First-principles data

| Crystal | Space group | System | Theory | Remark | Result |
|---|---|---|---|---|---|
| Zn₅VZr₆ | Cmmm | - | DFT-r2SCAN | - | states at the Fermi level per eV per atom of its element (Zr 4d) 0.72; states at the Fermi level per eV per atom of its element (V 3d) 0.73; states at the Fermi level per eV per atom of its element (Zn 3d) 0.010 |
| Pt₅Pd₂Sc₅ | C2/m | - | DFT-r2SCAN | - | formation energy -1.13 eV/atom |
| ZnCoSb | F4̄3m | - | DFT-r2SCAN | - | colour CIELAB (L*) 75; colour CIELAB (a*) 6; colour CIELAB (b*) 4; colour CIELAB (C*) 8 |
| Al₃PtMg₂CaGe₂ | Amm2 | - | DFT-r2SCAN | - | elastic constant (C44) 46.8 GPa; elastic constant (C55) 57.6 GPa; elastic constant (C66) 60.8 GPa |
| CsCrUS4 | P-1 | - | r2SCAN+rVV10 shifted to the HSE06 gap | - | theoretical onset above band gap 0.16 eV; onset of direct absorption at 10 per μm 1.80 eV; direct absorption at 589 nm 21 per μm; efficiency of an ideal solar cell 0.5 μm thick by direct absorption 24.8 % |
| CsErZnSe3 | Cmcm | Cs on Er's site | DFT-HSE06 | further charges may be stable; 4f levels left out | transition level above valence band (0/-2) 1.00 eV; transition level below conduction band (0/-2) 2.05 eV |
| Ca7HgTa32O88 | P312 | - | DFT-r2SCAN | - | density 7.73 g/cm³; energy above competing phases 1 meV/atom; cohesive energy 7.22 eV/atom |
| Ho₂SiO₄Se | Pbcm | 600 K | DFT-r2SCAN | - | frequency below which heat is carried in 100 nm grains (50%) 68 cm-1; frequency below which heat is carried in 100 nm grains (90%) 378 cm-1 |
| Cs2(O2)Cl | C2/m | - | DFT-HSE06 | - | theoretical least direct gap 2.68 eV |
| SrLi₂KH₅ | P4/mmm | - | DFT-HSE06 | - | theoretical least direct gap 2.91 eV; theoretical band gap with spin-orbit coupling 1.67 eV |
| LaAu2Bi | Fm-3m | - | r2SCAN+rVV10 | - | formation energy -0.70 eV/atom |
| AuMg₂Sr | Cmcm | - | PBEsol + spin-orbit coupling | - | plasma energy 3.7 eV; root mean square Fermi speed 0.48 ×10⁶ m/s; states of both spins at Fermi level 0.57 per eV per atom; electron phonon coupling lambda 0.29; transport electron phonon coupling 0.29; phonon energy below which half of the transport coupling lies 12 meV |
| interface of AgTaO₃ with SrGeO₃ on SrTiO₃(001) | - | - | a dielectric-dependent hybrid + spin-orbit coupling | this method failed a lab check: barrier for electrons | electron barrier from the first layer into the second -1.493 eV |
| AlYS₃ | Pnma | - | DFT-r2SCAN | - | electron mass (along b) 0.64 m_e; electron mass (along c) 0.84 m_e; electron mass (along a) 1.1 m_e |
| In₄Rh₅Mo | P4/mmm | - | DFT-r2SCAN | - | states at the Fermi level 0.45 per eV per atom |
| BaCuGa3 | I4mm | on the lattice of BaCuSn3 | PBEsol+D3 | - | density of states within about 0.2 eV of the Fermi level 0.570 states/eV per atom |
| HfO₂ with a CuTa metal gate | - | - | r2SCAN with HSE06 band edges | a learned potential made the glass; doubtful | hole barrier 3.95 eV |
| Rb3AgBe2F8 | P-3m1 | - | r2SCAN shifted to the HSE06 gap | - | refractive index at long wavelengths 1.44; electronic permittivity 2.08; refractive index at 589 nm 1.45; birefringence at long wavelengths 0.003; birefringence at 589 nm 0.003; Abbe number 100 |
| TlAgB2Br8 | R-3 | - | r2SCAN shifted to the HSE06 gap + spin-orbit coupling | - | refractive index at 589 nm (across c) 2.07; refractive index at 589 nm (along c) 2.06 |
| Fe₂Zn₃GeS₈ | Pc | - | DFT-HSE06 | - | largest atomic moment 3.73 μB; magnetisation 0.00 T; lead of parallel spins over the best other order -333 meV per magnetic atom |
| Pr₄C₂Cl₅ | Immm | - | DFT-r2SCAN | - | colour CIELAB (L*) 61; colour CIELAB (a*) 8; colour CIELAB (b*) -7; colour CIELAB (C*) 10 |
| IrYGe₂ | Immm | holes | HSE06 + spin-orbit coupling | - | Seebeck coefficient at 300 K (doping 1e+18 per cm³) -6 μV/K; Seebeck coefficient at 300 K (doping 1e+19 per cm³) -6 μV/K; Seebeck coefficient at 300 K (doping 1e+20 per cm³) -6 μV/K; Seebeck coefficient at 300 K (doping 1e+21 per cm³) -8 μV/K |
| Fm-3m Ag(110) on I-42d ZnSnAs2(110) | - | - | r2SCAN+rVV10 | this method failed a lab check: work of separation | work of separation 1.37 J/m² |
| ordered Mg₀.₅Zn₀.₅S | Pna2₁ | - | DFT-r2SCAN | - | energy above hull 23 meV/atom; cohesive energy 3.58 eV/atom; density 3.02 g/cm³ |